First-principles data

crystal	symmetry	theory	remark	result
ScFe6Ga6	Immm, No. 71	r²SCAN	-	total spin moment per formula unit 12.96 μB
1T-Nb2CS2	-	r2SCAN+rVV10	-	total spin moment 0.00 μB per formula unit
Sr2GaSbO6	Fm-3m, No. 225	LDA	-	total spin moment 0.00 μB/formula unit
Co5Ni7	C2/m, No. 12	PBEsol	another spin order may be lower	total magnetic moment 12.74 μB per formula unit
Cu2VTe2	P-3m1, No. 164	HSE06+D3	-	total spin moment per formula unit 0.00 μB
FeCoAl2	I4/mmm, No. 139	r²SCAN	-	total magnetic moment per formula unit 0.00 μB
SrAu	Pm-3m	PBEsol	-	net magnetic moment 0.00 μB/formula unit
VZnSe2	P-4m2	rVV10+SOC	-	total magnetic moment 0.00 μB per formula unit
Ge4ZrNbTi2O16	I222, No. 23	r²SCAN	another spin order may be lower	magnetic moment per formula unit 0.99 μB
Mn3Fe3Ge2	P-6m2, No. 187	PBEsol	-	magnetic moment 9.87 μB/formula unit
BaSn2P2	R-3m	r2SCAN+rVV10	-	magnetic moment 0.00 μB per formula unit
LiCu2F6	P321, No. 150	PBEsol+D3(BJ)	another spin order may be lower	net magnetic moment 1.48 μB per formula unit
Sr16Ca8Ti23TeO72	P1, No. 1	r²SCAN	-	total spin moment 0.00 μB/formula unit
MnRh2Al3	P4/mmm, No. 123	MS1	-	net magnetic moment 1.73 μB per formula unit
SbSiSe4	R-3m, No. 166	r2SCAN+rVV10	-	net moment 0.00 μB per formula unit
BiFeO4	I41/a, No. 88	r2SCAN+U	-	magnetic moment per formula unit 0.00 μB
AgCdAlTe3	Cm, No. 8	HSE06	-	total spin moment per formula unit 0.00 μB
Ag2ZnBr4	Fd-3m, No. 227	PBEsol	-	magnetic moment 0.00 μB/formula unit
CaZr2Rh3	P4/mmm	r²SCAN	-	total magnetic moment 0.00 μB/formula unit
Ba2H3Br	P-3m1	r²SCAN	-	net magnetic moment per formula unit 0.00 μB
MoReSe4	P-6m2, No. 187	rev-vdW-DF2	-	total magnetic moment 0.35 μB per formula unit
MnCoSn	P63/mmc, No. 194	PBE	-	net moment 3.47 μB per formula unit
magnesium hexafluorostannate	R-3, No. 148	r2SCAN+rVV10	-	total magnetic moment 0.00 μB per formula unit
Na3GeO3	R-3, No. 148	r²SCAN	-	total spin moment 0.00 μB per formula unit